Simulation summary

- CuMnIrS4 [Imma]: r2SCAN meta-GGA convex hull distance ΔE_hull 0.0 meV/atom, cohesive energy (E_coh) 4.38 eV atom⁻¹, DOS(EF) 0.20 per eV per atom, γ_band 3.29 mJ/(mol K²), ρ 6.14 g/cm³, ΔHf (incl. SOC) -0.659 eV atom⁻¹
- YMnRuP2 [I-4m2]: r2SCAN meta-GGA convex hull distance ΔE_hull 146 meV/atom, cohesive energy (E_coh) 5.09 eV atom⁻¹, DOS(EF) 0.53 per eV per atom, γ_band 6.25 mJ/(mol K²), ρ 6.62 g/cm³
- CoSbTe [P2/m]: r2SCAN meta-GGA convex hull distance ΔE_hull 42 meV/atom, cohesive energy (E_coh) 3.32 eV atom⁻¹, DOS(EF) 0.22 per eV per atom, γ_band 1.59 mJ/(mol K²), ρ 8.14 g/cm³, ΔHf (incl. SOC) -0.131 eV atom⁻¹; vs experiment: CoSbTe (marcasite type, Pnnm): density = 8.11 g/cm³ (298 K, X-ray density)
- Zr6Fe7 [R-3m]: r2SCAN meta-GGA convex hull distance ΔE_hull 63 meV/atom, cohesive energy (E_coh) 5.24 eV atom⁻¹, DOS(EF) 0.63 per eV per atom, γ_band 19.5 mJ/(mol K²), ρ 7.31 g/cm³
- Ba8Pd4Pt [R-3m]: r2SCAN meta-GGA convex hull distance ΔE_hull 30 meV/atom, cohesive energy (E_coh) 3.48 eV atom⁻¹, DOS(EF) 0.44 per eV per atom, γ_band 13.7 mJ/(mol K²), ρ 5.30 g/cm³, ΔHf (incl. SOC) -0.511 eV atom⁻¹
- YCo2Zn9 [I4_1/amd]: r2SCAN meta-GGA convex hull distance ΔE_hull 54 meV/atom, cohesive energy (E_coh) 2.41 eV atom⁻¹, DOS(EF) 0.35 per eV per atom, γ_band 10.0 mJ/(mol K²), ρ 7.48 g/cm³
- Cr5MnSi2 [P-4m2]: r2SCAN meta-GGA convex hull distance ΔE_hull 41 meV/atom, cohesive energy (E_coh) 3.90 eV atom⁻¹, DOS(EF) 0.64 per eV per atom, γ_band 12.00 mJ/(mol K²), ρ 6.66 g/cm³
- Sc4TaTiCo6 [I4/mmm]: PBEsol+DMFT Sommerfeld parameter γ 48.20 mJ/(mol K²)
- MgBe4Se5 [I-4], element: Mg: r²SCAN+rVV10, harmonic, at constant volume isochoric heat capacity at 298 K from r2SCAN harmonic lattice dynamics 205 J/(mol K)
- BaGeSiS4 [P2_1/m]: r²SCAN+rVV10 phonon entropy Sph(50 K) 28.7 J/(mol K), phonon entropy Sph(100 K) 78.4 J/(mol K), phonon entropy Sph(200 K) 158.9 J/(mol K), phonon entropy Sph(298 K) 217.0 J/(mol K), phonon entropy Sph(600 K) 331.1 J/(mol K), phonon entropy Sph(1000 K) 418.6 J/(mol K)
- NbC [P-6m2]: PBEsol+DMFT Sommerfeld parameter γ 4.304 mJ/(mol K²); vs experiment: NbC (Fm-3m): Sommerfeld coefficient = 2.84 mJ/(mol K²) (nearly stoichiometric, composition closest to 1:1)
- MnOF [Imma]: r²SCAN+U phonon entropy Sph(50 K) 3.3 J/(mol K), phonon entropy Sph(100 K) 14.4 J/(mol K), phonon entropy Sph(200 K) 39.3 J/(mol K), phonon entropy Sph(298 K) 60.6 J/(mol K), phonon entropy Sph(600 K) 106.2 J/(mol K), phonon entropy Sph(1000 K) 142.8 J/(mol K)
- ordered Sc0.75Ga0.25N [Pmmm]: GGA-PBEsol lowest ω_opt(Γ) (< 0 if imaginary) 102.0 cm⁻¹, average linear CTE at 300 K 9.664 ×10⁻⁶ K⁻¹, heat-capacity-weighted average of the mode Grüneisen parameters at 300 K 2.079, constant-pressure heat capacity (Cp) at 300 K 39.22 J/(mol K), third-law entropy at 298.15 K 34.64 J/(mol K)
- Ta4Mn5Al [P4/mmm]: r2SCAN meta-GGA convex hull distance ΔE_hull 54 meV/atom, cohesive energy (E_coh) 5.28 eV atom⁻¹, DOS(EF) 0.28 per eV per atom, γ_band 6.6 mJ/(mol K²), ρ 11.75 g/cm³, ΔHf (incl. SOC) -0.136 eV atom⁻¹
- Mo3Mn3B8 [Pmm2]: r2SCAN meta-GGA convex hull distance ΔE_hull 26 meV/atom, cohesive energy (E_coh) 5.88 eV atom⁻¹, DOS(EF) 0.34 per eV per atom, γ_band 11.2 mJ/(mol K²), ρ 7.21 g/cm³
- FrCr5Te8 [C2/m]: r²SCAN+rVV10 convex hull distance ΔE_hull 0.0 meV/atom, DOS(EF) 0.20 per eV per atom, γ_band 6.7 mJ/(mol K²), ρ 6.44 g/cm³, ΔHf (incl. SOC) -0.579 eV atom⁻¹